DFT results

| compound | space group | theory | result |
|---|---|---|---|
| La$_2$Co$_2$Ga | Immm | r2SCAN | energy above the convex hull 148 meV atom⁻¹; crystal binding energy relative to isolated atoms 4.19 eV/atom; N(E$_F$) 0.73 per eV per atom; unrenormalized Sommerfeld coefficient γ$_0$ 8.55 mJ/(mol K²); mass per unit volume 7.39 g/cm3 |
| Co$_7$Pt$_3$ | C2/m | r2SCAN | energy above the convex hull 41 meV atom⁻¹; crystal binding energy relative to isolated atoms 5.09 eV/atom; N(E$_F$) 0.70 per eV per atom; unrenormalized Sommerfeld coefficient γ$_0$ 16.4 mJ/(mol K²); mass per unit volume 13.32 g/cm3; formation energy with SOC -0.075 eV/atom |
| ScFe$_{12}$ | I4/mmm | r2SCAN | energy above the convex hull 60 meV atom⁻¹; crystal binding energy relative to isolated atoms 4.60 eV/atom; N(E$_F$) 0.48 per eV per atom; unrenormalized Sommerfeld coefficient γ$_0$ 14.7 mJ/(mol K²); mass per unit volume 7.15 g/cm3 |
| CaIrSn | P4/nmm | r2SCAN+rVV10 | energy above the convex hull 28 meV atom⁻¹; crystal binding energy relative to isolated atoms 5.03 eV/atom; N(E$_F$) 0.46 per eV per atom; unrenormalized Sommerfeld coefficient γ$_0$ 3.21 mJ/(mol K²); mass per unit volume 8.53 g/cm3; formation energy with SOC -0.591 eV/atom |
| Ir$_2$InB$_2$ | Fddd | r2SCAN | energy above the convex hull 27 meV atom⁻¹; crystal binding energy relative to isolated atoms 6.03 eV/atom; N(E$_F$) 0.18 per eV per atom; unrenormalized Sommerfeld coefficient γ$_0$ 2.10 mJ/(mol K²); mass per unit volume 12.49 g/cm3; formation energy with SOC -0.207 eV/atom |
| Y$_2$Pd$_4$GaAl$_3$ | P-4m2 | r2SCAN | energy above the convex hull 57 meV atom⁻¹; crystal binding energy relative to isolated atoms 4.70 eV/atom; N(E$_F$) 0.60 per eV per atom; unrenormalized Sommerfeld coefficient γ$_0$ 14.2 mJ/(mol K²); mass per unit volume 6.82 g/cm3 |
| LaPd$_2$Ag$_3$ | P6/mmm | r2SCAN | energy above the convex hull 14 meV atom⁻¹; crystal binding energy relative to isolated atoms 3.88 eV/atom; N(E$_F$) 0.29 per eV per atom; unrenormalized Sommerfeld coefficient γ$_0$ 4.08 mJ/(mol K²); mass per unit volume 9.41 g/cm3 |
| Y$_2$CoAl$_4$Ge$_2$ | I4/mmm | r2SCAN | energy above the convex hull 0.0 meV atom⁻¹; crystal binding energy relative to isolated atoms 4.58 eV/atom; N(E$_F$) 0.20 per eV per atom; unrenormalized Sommerfeld coefficient γ$_0$ 4.23 mJ/(mol K²); mass per unit volume 4.94 g/cm3 |
| YMnNiC$_2$ | I-4m2 | r2SCAN | energy above the convex hull 255 meV atom⁻¹; crystal binding energy relative to isolated atoms 5.57 eV/atom; N(E$_F$) 0.43 per eV per atom; unrenormalized Sommerfeld coefficient γ$_0$ 5.00 mJ/(mol K²); mass per unit volume 6.63 g/cm3 |
| Ba$_2$CuRuO$_6$ | I4/mmm | r2SCAN | energy above the convex hull 51 meV atom⁻¹; crystal binding energy relative to isolated atoms 5.00 eV/atom; N(E$_F$) 0.54 per eV per atom; unrenormalized Sommerfeld coefficient γ$_0$ 12.8 mJ/(mol K²); mass per unit volume 6.77 g/cm3 |
| NiAu$_6$Zn$_5$ | Immm | r2SCAN | energy above the convex hull 32 meV atom⁻¹; crystal binding energy relative to isolated atoms 2.89 eV/atom; N(E$_F$) 0.34 per eV per atom; unrenormalized Sommerfeld coefficient γ$_0$ 9.6 mJ/(mol K²); mass per unit volume 14.19 g/cm3; formation energy with SOC -0.186 eV/atom |
| Ba$_2$MgAg$_3$Sb$_4$ | P-4m2 | r2SCAN+rVV10 | energy above the convex hull 7 meV atom⁻¹; crystal binding energy relative to isolated atoms 3.37 eV/atom; N(E$_F$) 0.10 per eV per atom; unrenormalized Sommerfeld coefficient γ$_0$ 2.4 mJ/(mol K²); mass per unit volume 6.73 g/cm3; formation energy with SOC -0.671 eV/atom |
| SnBi$_3$ | Pmm2 | r2SCAN+rVV10 | energy above the convex hull 67 meV atom⁻¹; crystal binding energy relative to isolated atoms 2.71 eV/atom; N(E$_F$) 0.41 per eV per atom; unrenormalized Sommerfeld coefficient γ$_0$ 3.92 mJ/(mol K²); mass per unit volume 9.29 g/cm3; formation energy with SOC 0.080 eV/atom |
| Ni$_{13}$Ga$_2$ | P-1 | r2SCAN | energy above the convex hull 41 meV atom⁻¹; crystal binding energy relative to isolated atoms 4.52 eV/atom; N(E$_F$) 1.02 per eV per atom; unrenormalized Sommerfeld coefficient γ$_0$ 36.0 mJ/(mol K²); mass per unit volume 9.22 g/cm3 |
| Y$_4$Cu$_3$Au | Pmm2 | r2SCAN | energy above the convex hull 11 meV atom⁻¹; crystal binding energy relative to isolated atoms 4.36 eV/atom; N(E$_F$) 0.81 per eV per atom; unrenormalized Sommerfeld coefficient γ$_0$ 15.20 mJ/(mol K²); mass per unit volume 6.95 g/cm3; formation energy with SOC -0.423 eV/atom |
| ordered Hf$_{0.5}$Ti$_{1.5}$P | I4mm | r2SCAN | energy above the convex hull 30 meV atom⁻¹; crystal binding energy relative to isolated atoms 5.69 eV/atom; N(E$_F$) 0.47 per eV per atom; unrenormalized Sommerfeld coefficient γ$_0$ 3.30 mJ/(mol K²); mass per unit volume 6.91 g/cm3; formation energy with SOC -1.160 eV/atom |
| Ba6RuAu | R-3 | r2SCAN | energy above the convex hull 84 meV atom⁻¹; crystal binding energy relative to isolated atoms 2.88 eV/atom; N(E$_F$) 0.62 per eV per atom; unrenormalized Sommerfeld coefficient γ$_0$ 11.68 mJ/(mol K²); mass per unit volume 4.69 g/cm3; formation energy with SOC -0.129 eV/atom |
| La$_{11}$Pd$_4$Al$_9$ | Cmmm | r2SCAN | energy above the convex hull 39 meV atom⁻¹; crystal binding energy relative to isolated atoms 4.42 eV/atom; N(E$_F$) 0.55 per eV per atom; unrenormalized Sommerfeld coefficient γ$_0$ 31.0 mJ/(mol K²); mass per unit volume 5.87 g/cm3 |
| Ta$_3$V$_8$Sn | P3m1 | r2SCAN | energy above the convex hull 77 meV atom⁻¹; crystal binding energy relative to isolated atoms 5.44 eV/atom; N(E$_F$) 0.87 per eV per atom; unrenormalized Sommerfeld coefficient γ$_0$ 24.6 mJ/(mol K²); mass per unit volume 9.81 g/cm3; formation energy with SOC -0.069 eV/atom |
| Y$_4$In$_5$ | P6$_3$/mcm | r2SCAN | energy above the convex hull 87 meV atom⁻¹; crystal binding energy relative to isolated atoms 3.70 eV/atom; N(E$_F$) 0.66 per eV per atom; unrenormalized Sommerfeld coefficient γ$_0$ 14.04 mJ/(mol K²); mass per unit volume 6.45 g/cm3 |
| Ca$_2$Au$_4$Al$_3$Ge | P-4m2 | r2SCAN | energy above the convex hull 61 meV atom⁻¹; crystal binding energy relative to isolated atoms 3.87 eV/atom; N(E$_F$) 0.36 per eV per atom; unrenormalized Sommerfeld coefficient γ$_0$ 8.5 mJ/(mol K²); mass per unit volume 8.41 g/cm3; formation energy with SOC -0.647 eV/atom |
| Sr$_2$MgAu$_3$In$_4$ | P-4m2 | r2SCAN | energy above the convex hull 64 meV atom⁻¹; crystal binding energy relative to isolated atoms 3.09 eV/atom; N(E$_F$) 0.48 per eV per atom; unrenormalized Sommerfeld coefficient γ$_0$ 11.4 mJ/(mol K²); mass per unit volume 8.24 g/cm3; formation energy with SOC -0.583 eV/atom |
| Fe2Pd8In | C2/m | r2SCAN | energy above the convex hull 21 meV atom⁻¹; crystal binding energy relative to isolated atoms 4.31 eV/atom; N(E$_F$) 0.53 per eV per atom; unrenormalized Sommerfeld coefficient γ$_0$ 13.8 mJ/(mol K²); mass per unit volume 10.87 g/cm3 |
| Pd$_2$Zn$_3$Al$_2$ | C2/m | r2SCAN | energy above the convex hull 51 meV atom⁻¹; crystal binding energy relative to isolated atoms 3.32 eV/atom; N(E$_F$) 0.18 per eV per atom; unrenormalized Sommerfeld coefficient γ$_0$ 2.87 mJ/(mol K²); mass per unit volume 7.76 g/cm3 |